beta-dialuminium titanium pentaoxide, uniaxial strain ε = -2.4% along [010] by DFT (PBEsol) → lowest optical phonon at the zone centre (negative if imaginary) 177.9 cm⁻¹, mean electronic relative permittivity 4.156, long-wavelength refractive index (mean over directions) 2.038; vs lab value: unstrained Al2TiO5 (Cmcm): refractive index = 2.025 (at 589 nm, least principal value)
Rb2H2S [C2/c] by r2SCAN meta-GGA → lowest optical phonon at the zone centre (negative if imaginary) 16.58 cm⁻¹, mean electronic relative permittivity 3.116, long-wavelength refractive index (mean over directions) 1.765
NbVWSi6 [Fmm2] by PET-MAD-S 1.6 (machine-learned potential) → lowest optical phonon at the zone centre (negative if imaginary) 145.7 cm⁻¹
ordered Mg0.75Cd0.25S0.25Te0.75 [R3m] by B3LYP → lowest optical phonon at the zone centre (negative if imaginary) 53.41 cm⁻¹
ordered ZnSn0.5Ge0.5P2 [I-4], applied [100]–[001] shear of +3.6% by r²SCAN+D3(BJ) → lowest optical phonon at the zone centre (negative if imaginary) 91.75 cm⁻¹, mean electronic relative permittivity 10.54, long-wavelength refractive index (mean over directions) 3.246
ordered Ga0.75Al0.25N [I-42m], uniaxial strain ε = -3% along [001] by DFT (PBEsol) → lowest optical phonon at the zone centre (negative if imaginary) 205.9 cm⁻¹
CsNaSeF6 [P312], -2% biaxial strain in the (0001) plane by DFT (PBEsol) → lowest optical phonon at the zone centre (negative if imaginary) 47.08 cm⁻¹, mean electronic relative permittivity 2.165, long-wavelength refractive index (mean over directions) 1.471, birefringence (extraordinary less ordinary index) 0.001
hexagonal tungsten monocarbide [P-6m2] by HSE12+SOC → lowest optical phonon at the zone centre (negative if imaginary) 596.5 cm⁻¹